crystal & space group & method & remark & net magnetisation per formula unit [μB] \\
\hline
CuInF4 & Cmmm & PBEsol & - & 0.16 \\
triclinic C₃S₂Cl₃F & #2 & r2SCAN+D4 & - & 0.00 \\
triclinic Al₅NiEr₆O₁₈ & #2 & r2SCAN & 4f moments left out; the magnetic order is undecided & 1.00 \\
tetragonal PdLiH & #109 & PBEsol & - & 0.00 \\
Na2AgCd2O2F3 & P4/nmm & r2SCAN & - & 0.00 \\
HfMoWO9 & P4mm & HSE06 & another spin order may be lower & 2.00 \\
orthorhombic NbMnTe₂ & #64 & r2SCAN+rVV10 & - & 0.00 \\
tetragonal ZnAg₂SiSe₄ & #82 & r2SCAN & - & 0.00 \\
monoclinic Zn₃SbBr₃ & #6 & r2SCAN+rVV10 & - & 0.00 \\
orthorhombic Bi₂FeCoO₈ & #65 & r2SCAN & doubtful: the run may have ended in a false, metastable or unconverged electronic or spin state; another spin order may be lower & 4.66 \\
LaPS & Pnma & r2SCAN & - & 0.00 \\
rhombohedral SnNi₂I₆ & #160 & r2SCAN+rVV10 & - & 0.00 \\
orthorhombic PtMn & #51 & r2SCAN & - & 0.00 \\
monoclinic V₇CrO₈ & #12 & r2SCAN+U & - & 0.00 \\
BaSr2Ca2 & P4/mbm & r2SCAN & - & 0.70 \\
orthorhombic Al₃Zn₃Hf₂ & #47 & r2SCAN & - & 0.00 \\